{"formula": "Sr2Al2O5", "sg": "Ima2, orthorhombic", "case": "electron transport", "xc": "r2SCAN + spin-orbit coupling", "Seebeck coefficient at 600 K (doping 1e+18 per cm³) [μV/K]": -494, "Seebeck coefficient at 600 K (doping 1e+19 per cm³) [μV/K]": -298, "Seebeck coefficient at 600 K (doping 1e+20 per cm³) [μV/K]": -125}
{"formula": "RbTaSi3O9", "sg": "P-6c2, hexagonal", "xc": "r2SCAN shifted to the HSE06 gap", "refractive index at 589 nm (across c)": 1.66, "refractive index at 589 nm (along c)": 1.69}
{"formula": "BaAuSbSe3", "sg": "P21/m, monoclinic", "case": "P replacing Sb (P_Sb), 1 in 4", "xc": "rMS-RPBEl", "density of states within about 0.4 eV of the Fermi level [states/eV per atom]": 0.106}
{"formula": "Sr3Pd4Si2", "sg": "C2/m, monoclinic", "xc": "r2SCAN meta-GGA", "field gradient Vzz (Si) [×10²¹ V/m²]": 2.28, "field gradient's asymmetry (Si)": 0.29}
{"formula": "ordered Sc0.5In0.5N", "sg": "R-3m, rhombohedral", "case": "-1.5% biaxial strain in the (0001) plane", "xc": "r2SCAN meta-GGA", "energy relative to the unstrained cell [meV/atom]": 8.393, "mean in-plane stress, positive in tension [GPa]": -7.247}
{"formula": "ordered Ba0.75Ca0.25O", "sg": "Amm2, orthorhombic", "xc": "HSE06 hybrid DFT", "computed least direct gap [eV]": 3.75, "computed band gap with spin-orbit coupling [eV]": 3.72}
{"formula": "Hf4PbGeAs6", "sg": "I-42m", "xc": "PET-OMat-S (machine-learned potential)", "formation energy [eV per atom]": -0.55}
{"formula": "La2Pt4AgSi3", "sg": "P-4m2, tetragonal", "xc": "r2SCAN meta-GGA", "interband ε2 (3 eV)": 11, "interband ε2 (5 eV)": 7.9}
{"formula": "SrNb5O13", "sg": "Pbcm", "xc": "r2SCAN meta-GGA", "states at the Fermi level per eV per atom of its element (Sr 4d)": 0.006, "states at the Fermi level per eV per atom of its element (Nb 4d)": 0.37, "states at the Fermi level per eV per atom of its element (O 2p)": 0.019}
{"formula": "Mn2Al3Si3O11(OH)3", "sg": "P21/m, monoclinic", "xc": "vdW-DF-cx", "isotropic shear modulus [GPa]": 78.0, "isotropic Young's modulus [GPa]": 197, "isotropic Poisson's ratio": 0.264, "elastic constant C11 [GPa]": 223, "elastic constant C12 [GPa]": 91.1, "elastic constant C13 [GPa]": 83.9}
{"formula": "Cr2Ni6Pt", "sg": "C2/m, monoclinic", "xc": "r2SCAN meta-GGA", "states at the Fermi level per eV per atom of its element (Cr 3d)": 1.00, "states at the Fermi level per eV per atom of its element (Ni 3d)": 1.13, "states at the Fermi level per eV per atom of its element (Pt 5d)": 0.62}
{"formula": "SrCa2Ga6", "sg": "P6/mmm, hexagonal", "xc": "r2SCAN meta-GGA", "bulk modulus [GPa]": 50}
{"formula": "Ag2Al13", "sg": "P-1, triclinic", "xc": "r2SCAN meta-GGA", "formation energy [eV per atom]": 0.03}
{"formula": "Mg2ZnMnO4", "sg": "I-42m, tetragonal", "xc": "HSE06 hybrid DFT", "computed band gap [eV]": 2.67}
{"formula": "C8H32Mg2N2O24", "sg": "P-1", "xc": "r2SCAN + spin-orbit coupling", "valence spin splitting [meV]": 0.00, "valence spin splitting coefficient α [eV Å]": 0.00, "conduction spin splitting [meV]": 0.00, "conduction spin splitting coefficient α [eV Å]": 0.00}
{"formula": "Mg3BN3", "sg": "P4/mmm, tetragonal", "case": "+1.5% biaxial strain in the (100) plane", "xc": "GW (G₀W₀@r2SCAN)", "computed smallest direct gap [eV]": 1.943}